tetragonal FeAl3 [P4_2/mnm, #136], free holes; HSE06 with spin–orbit coupling; S (900 K, doping 1e+18 cm⁻³) 250 uV/K; S (900 K, doping 1e+19 cm⁻³) 378 uV/K; S (900 K, doping 1e+20 cm⁻³) 232 uV/K; S (900 K, doping 1e+21 cm⁻³) 88 uV/K
monoclinic WO3 [P2_1/c, #14], free holes; r²SCAN with spin–orbit coupling; S (900 K, doping 1e+18 cm⁻³) 865 uV/K; S (900 K, doping 1e+19 cm⁻³) 667 uV/K; S (900 K, doping 1e+20 cm⁻³) 469 uV/K; S (900 K, doping 1e+21 cm⁻³) 272 uV/K
ilmenite-type CuVO3 [R-3, #148], conduction-band electrons; HSE06 with spin–orbit coupling; S (900 K, doping 1e+18 cm⁻³) -699 uV/K; S (900 K, doping 1e+19 cm⁻³) -663 uV/K; S (900 K, doping 1e+20 cm⁻³) -467 uV/K; S (900 K, doping 1e+21 cm⁻³) -270 uV/K
monoclinic RhSnTe [P2_1/c, #14], free holes; r²SCAN with spin–orbit coupling (remark: The undoped crystal's own electrons and holes change the coefficient by 10 μV/K or more up to 10¹⁸ per cm³ at 300 K, up to 10¹⁹ at 600 K and up to 10²⁰ at 900 K, and the second set's often at heavier doping and lower temperature too. Those values hang on the gap, and on giving electrons and holes the same relaxation time. r2SCAN usually makes a gap too narrow. HSE06 gives these bands a gap of 0.49 eV); S (900 K, doping 1e+18 cm⁻³) 24 uV/K; S (900 K, doping 1e+19 cm⁻³) 75 uV/K; S (900 K, doping 1e+20 cm⁻³) 240 uV/K; S (900 K, doping 1e+21 cm⁻³) 124 uV/K
orthorhombic BaHfS3 [Pnma, #62], free holes; r²SCAN with spin–orbit coupling; S (900 K, doping 1e+18 cm⁻³) 802 uV/K; S (900 K, doping 1e+19 cm⁻³) 608 uV/K; S (900 K, doping 1e+20 cm⁻³) 410 uV/K; S (900 K, doping 1e+21 cm⁻³) 219 uV/K
monoclinic As2Se3 [C2/m, #12], free holes; r²SCAN with spin–orbit coupling (remark: The undoped crystal's own electrons and holes change the coefficient by 10 μV/K or more up to 10¹⁸ per cm³ at 600 K and up to 10¹⁹ at 900 K, and the second set's often at heavier doping and lower temperature too. Those values, of which some even have their sign reversed, hang on the gap, and on giving electrons and holes the same relaxation time. r2SCAN usually makes a gap too narrow. HSE06 gives these bands a gap of 1.03 eV); S (900 K, doping 1e+18 cm⁻³) -148 uV/K; S (900 K, doping 1e+19 cm⁻³) 392 uV/K; S (900 K, doping 1e+20 cm⁻³) 334 uV/K; S (900 K, doping 1e+21 cm⁻³) 142 uV/K
rhombohedral Rb2Pb(SeO4)2 [R-3m, #166], conduction-band electrons; HSE06 with spin–orbit coupling; S (900 K, doping 1e+18 cm⁻³) -672 uV/K; S (900 K, doping 1e+19 cm⁻³) -475 uV/K; S (900 K, doping 1e+20 cm⁻³) -281 uV/K; S (900 K, doping 1e+21 cm⁻³) -113 uV/K
tetragonal LaRhC2 [P4_1, #76], conduction-band electrons; r²SCAN with spin–orbit coupling (remark: The undoped crystal's own electrons and holes change the coefficient by 10 μV/K or more up to 10²⁰ per cm³ at 300 K, up to 10²¹ at 600 K and up to 10²¹ at 900 K, and the second set's often at heavier doping and lower temperature too. Those values, of which some even have their sign reversed, hang on the gap, and on giving electrons and holes the same relaxation time. r2SCAN can close a real gap. HSE06 gives these bands a gap of 0.19 eV); S (900 K, doping 1e+18 cm⁻³) 19 uV/K; S (900 K, doping 1e+19 cm⁻³) 17 uV/K; S (900 K, doping 1e+21 cm⁻³) -112 uV/K
rhombohedral CdInSbS [R3m, #160], free holes; r²SCAN with spin–orbit coupling (remark: The undoped crystal's own electrons and holes change the coefficient by 10 μV/K or more up to 10¹⁹ per cm³ at 300 K, up to 10¹⁹ at 600 K and up to 10²⁰ at 900 K, and the second set's often at heavier doping and lower temperature too. Those values hang on the gap, and on giving electrons and holes the same relaxation time. r2SCAN usually makes a gap too narrow. HSE06 gives these bands a gap of 0.04 eV); S (900 K, doping 1e+18 cm⁻³) 2 uV/K; S (900 K, doping 1e+19 cm⁻³) 25 uV/K; S (900 K, doping 1e+20 cm⁻³) 116 uV/K
hexagonal CaZnSn [P6_3/mmc, #194], conduction-band electrons; HSE06 with spin–orbit coupling; S (900 K, doping 1e+18 cm⁻³) -63 uV/K; S (900 K, doping 1e+19 cm⁻³) -65 uV/K; S (900 K, doping 1e+20 cm⁻³) -79 uV/K; S (900 K, doping 1e+21 cm⁻³) -103 uV/K
monoclinic InAl7N8 [Cm, #8], conduction-band electrons; r²SCAN with spin–orbit coupling; S (900 K, doping 1e+18 cm⁻³) -482 uV/K; S (900 K, doping 1e+19 cm⁻³) -287 uV/K; S (900 K, doping 1e+20 cm⁻³) -117 uV/K
monoclinic SnV4O12 [C2, #5], conduction-band electrons; HSE06 with spin–orbit coupling (remark: The electrons are so heavy that they may hop rather than move in bands, which the calculation assumes); S (900 K, doping 1e+18 cm⁻³) -812 uV/K; S (900 K, doping 1e+19 cm⁻³) -613 uV/K; S (900 K, doping 1e+20 cm⁻³) -415 uV/K; S (900 K, doping 1e+21 cm⁻³) -216 uV/K